With r2SCAN, we obtain for In3As2Sb in I-4m2 a unit cell volume of 368.3 Å³ and a number of formula units Z of 2.

Calculations on Bi3SbSe3Te3 in Cm with PBEsol yield a cell volume V of 604.2 Å³ and a number of atoms in the cell of 20.

With GFN1-xTB (tight binding), we obtain for ZrSe$_{3}$ in No. 11 a unit cell volume (Z = 2) of 175.8 Å³.

With r2SCAN, we obtain for LiMg$_{2}$In in No. 225 a unit-cell volume of 329.8 Å³, a number of atoms in the cell of 16 and a volume per atom of 20.61 Å³.

With PBEsol, we obtain for Zr6BSnSi in P-62m a unit cell volume of 345.9 Å³, a number of atoms in the cell of 18 and a volume per atom of 19.21 Å³.

With LDA+U, we obtain for KLiBeTe2 in P3m1 a unit cell volume of 125.4 Å³ and a number of formula units Z of 1.

Calculations on ZrPtSi in No. 189 with r2SCAN yield a cell volume V of 147.8 Å³, a number of formula units Z of 3 and a volume per atom of 16.42 Å³.

With PBE, we obtain for MoCr$_{2}$Si$_{6}$ in No. 21 a conventional cell volume of 225.1 Å³ and a number of formula units Z of 2.

Calculations on BeCu$_{2}$SnTe$_{4}$ in No. 121 with PET-OMAD-S (machine-learned potential) yield a unit cell volume of 423.3 Å³ and a number of atoms in the cell of 16.

Calculations on IrSbI in No. 14 with r2SCAN yield a unit cell volume (12 atoms) of 282.1 Å³ and a volume per atom of 23.51 Å³.

With HSE06, we obtain for TiV5W2 in I4/mmm a volume of the unit cell (16 atoms) of 226.2 Å³ and a volume per atom of 14.14 Å³.

With rVV10, we obtain for C$_{10}$H$_{7}$F$_{2}$NO$_{3}$S in No. 2 a conventional cell volume of 522.0 Å³ and a number of atoms in the cell of 48.

Calculations on BaSrHfS$_{4}$ in No. 107 with r2SCAN yield a volume of the unit cell (Z = 2) of 374.4 Å³.

Calculations on LaCoIn5 in P4/mmm with HSE06 yield a cell volume V (Z = 1) of 162.8 Å³ and a volume per atom of 23.26 Å³.

With r2SCAN, we obtain for AuSn$_{2}$ in No. 61 a cell volume V of 592.5 Å³ and a number of atoms in the cell of 24.

With PET-MAD-S 1.6 (machine-learned potential), we obtain for Mg$_{2}$Hg$_{3}$SSe$_{4}$ in No. 8 a unit-cell volume of 552.1 Å³, a number of atoms in the cell of 20 and a volume per atom of 27.61 Å³.